Computed values

r²SCAN+rVV10 gives monoclinic Pd₅PtSe₁₂ (space group C2/m, No. 12) an average Bader charge of Pd of 0.30 e, an average Bader charge of Pt of 0.16 e and an average Bader charge of Se of -0.14 e. r²SCAN+rVV10 predicts that CaLaAgTe3 (space group P21/m) has a minimum Ag–Te interatomic distance of 2.82 Å, a minimum La–Te interatomic distance of 3.18 Å and a minimum Ca–Te interatomic distance of 3.23 Å. r²SCAN+rVV10 with HSE06 band edges gives the Te_Cd defect in trigonal CdHgTe₂ (space group P3m1, No. 156) (at the allowed chemical potentials that minimize its formation energy) (remark: further charges may be stable) a formation energy at the VBM for charge state +2 of 1.08 eV, a formation energy at the VBM for charge state +1 of 1.07 eV and a formation energy at the VBM for charge state 0 of 1.25 eV. HSE06 + spin-orbit coupling gives mobile holes (h⁺) in α-strontium metatantalate (remark: The holes are so heavy that they may hop rather than move in bands, which the calculation assumes) a thermopower S with 1e+18 carriers/cm³ at 900 K of 862 μV K⁻¹, a thermopower S with 1e+19 carriers/cm³ at 900 K of 664 μV K⁻¹, a thermopower S with 1e+20 carriers/cm³ at 900 K of 465 μV K⁻¹ and a thermopower S with 1e+21 carriers/cm³ at 900 K of 268 μV K⁻¹. r²SCAN+rVV10 predicts that a (110) slab of orthorhombic Ag₃S₂Se₂V (space group Cmm2, No. 35) (terminated by a half-occupied layer of Ag, with Se beneath, from the bulk band edges) has a surface electron affinity of 3.55 eV. DFT (r2SCAN) predicts that monoclinic Ag₅Au₄In (space group C2/m, No. 12) has a per-atom electron population of the occupied In(5p) states of 2.5 and a barycentre of the filled part of the In 5p band referenced to the Fermi energy of -3.89 eV. r²SCAN+rVV10 gives monoclinic C₈H₁₄N₂O₉ (space group P2₁, No. 4) an energy spacing of the two uppermost valence bands of 0.00 eV. DFT (r2SCAN) predicts that orthorhombic Al₄Fe₁₆Si₃Ti₅ (space group Immm, No. 71) has a rigidity modulus of 146 GPa and an E-modulus of 341 GPa. r²SCAN+rVV10 predicts that tetragonal FeMnSe₂ (space group P4̄m2, No. 115) has an incompressibility of 24 GPa. r²SCAN+rVV10 with HSE06 band edges gives the V_Tc defect in monoclinic ISe₄Tc₃ (space group P2₁/c, No. 14) (lattice site 4e (0.04, 0.06, 0.66), growth environment where the defect forms most readily) (remark: further charges may be stable) a formation energy at the VBM for charge state +2 of 4.14 eV, a formation energy at the VBM for charge state +1 of 3.74 eV, a formation energy at the VBM for charge state 0 of 4.00 eV, a formation energy at the VBM for charge state -1 of 4.80 eV, a formation energy at the VBM for charge state -2 of 6.05 eV and a formation energy at the VBM for charge state -3 of 8.18 eV. r²SCAN + spin-orbit coupling predicts that rhombohedral Cu₂MnS₈Ti₃ (space group R3̄m, No. 166) has a MAE density of 0.050 MJ/m³, a magnetocrystalline energy of 0.079 meV per magnetic atom, a μ₀H_a of 0.57 T, a hardness parameter κ of 1.13, a theoretical limit of the magnetic energy product (BH)_max of 10 kJ/m³ and a spin contribution to the magnetization of 0.22 T. DFT (r2SCAN) gives the V_Al× defect in Cu2Sb-type manganese aluminum germanide (Al-rich chemical potentials) an unrelaxed defect formation energy of 1.61 eV and a ΔM_tot of -0.1 μ_B. DFT (r2SCAN) predicts that KNaCeF6 (space group P-3) has an ab-plane effective electron mass of 36 mₑ. DFT (r2SCAN) predicts that L12 Pd₃Ti (space group Pm3̄m, No. 221) (absolute temperature 600 K) has a median free path of the heat carriers of 4.5 nm, a median velocity of the phonons responsible for heat conduction of 2.3 km/s and a median τ of heat-carrying phonons of 2.0 ps. r²SCAN+U gives cubic Ba₂FeO₆Pt (space group Fm3̄m, No. 225) a saturation magnetization of 0.54 T and a spin polarization at the Fermi level of -100 %. the Boltzmann equation for a metal (r²SCAN, scaled by Ziman's formula, with PBEsol's spin-orbit correction) predicts that monoclinic C₄TaTi₄ (space group C2/m, No. 12) (spin-orbit: if heavy) has a phonon contribution to the resistivity at 77 K from Ziman's formula with the r2SCAN functional and any spin-orbit coupling (SOC) correction of 1.25 μΩ cm. r²SCAN+rVV10 gives tetragonal AlCu₂MgTe₄ (space group I4̄2m, No. 121) an incompressibility of 53 GPa. r²SCAN+U gives tetragonal Ca₃Mn₂CmO₈ (space group P4mm, No. 99) a formation energy from the elements of -2.87 eV/atom. r²SCAN+rVV10 predicts that orthorhombic Ag₂Cl₄NaRb (space group I222, No. 23) has a magnitude of CQ(Cl) of 20.3 MHz and a highest ν_NQR(Cl) of 10.2 MHz. HSE06 + spin-orbit coupling predicts that mobile holes (h⁺) in monoclinic Ag₂HgS₂SnTe₂ (space group C2, No. 5) has a (S²σ/τ)_max at T = 300 K of 12 ×10¹⁰ W/(m K² s), a (S²σ/τ)_max at T = 600 K of 32 ×10¹⁰ W/(m K² s) and a (S²σ/τ)_max at T = 900 K of 49 ×10¹⁰ W/(m K² s). DFT (r2SCAN) predicts that monoclinic Li₂PaS₄Ti (space group P2/m, No. 10) has a formation energy from the elements of -1.69 eV/atom. r²SCAN shifted to the HSE06 gap gives trigonal Nd₂O₂Se (neodymium oxyselenide) (space group P3̄m1, No. 164) (remark: 4f levels left out) a direct absorption onset at α = 1 μm⁻¹ of 4.08 eV, a theoretical absorption onset relative to the band gap of 0.95 eV, a direct absorption onset at α = 10 μm⁻¹ of 4.57 eV, an α_dir(589 nm) of 0.00 per μm and a maximum theoretical PV efficiency for a 0.5-micrometer-thick absorber (direct absorption only) of 0.0 %. DFT (r2SCAN) gives rhombohedral HfN₈Sc₄Zr₃ (space group R3̄m, No. 166) a volume of 11.7 Å^3/atom. DFT (r2SCAN) gives a (100) slab of orthorhombic AsLiYb (space group Pnma, No. 62) (Li-terminated, with As beneath) a WF of 4.00 eV.